Calculated properties

formula; space group; case; method; result
C10H4Cl8N2Zn; P4_2nm; -; r2SCAN+rVV10; theoretical least direct gap 3.57 eV
SrCaLa2Ir; P4/mmm; -; r2SCAN; "absorption of a small sphere in water (400 to 700 nm) 27 μm²/μm³; absorption of a small sphere in water (700 to 1350 nm) 6.9 μm²/μm³"
SbGaO3; R3m; -; vdW-DF3-opt1; hole mass (harmonic mean over directions) 1.464 m_e
BaCa3Pd; Cm; -; r2SCAN; "magnetisation 0.025 T; spin polarisation at Fermi level -8 %"
Cu2MgSnTe4; I-42m; -; Boltzmann equation in r2SCAN; "share of the lattice thermal conductivity that is tunnelling between modes at 300 K by the Boltzmann equation in r2SCAN 1.19 %; ratio of the best direction's lattice thermal conductivity to the worst's at 300 K by the Boltzmann equation in r2SCAN 1.21; lattice thermal conductivity in its worst direction at 300 K by the Boltzmann equation in r2SCAN 5.32 W/(m K); mean width of the phonons, as a share of their frequency, at 300 K by the Boltzmann equation in r2SCAN 1.57 %; mean lattice thermal conductivity in r2SCAN at 300 K 6.07 W/(m K)"
As2Te5; C2/m; ε_biax = -1% in the (100) plane; r2SCAN+D3(BJ); density of states within about 0.2 eV of the Fermi level 0.072 states/eV per atom
La2AuZn; Pmma; -; r2SCAN; formation energy -0.6 eV/atom
La4Pt9Al24; P-1; -; r2SCAN; "mean Bader charge (La) 1.29 e; mean Bader charge (Al) 1.51 e"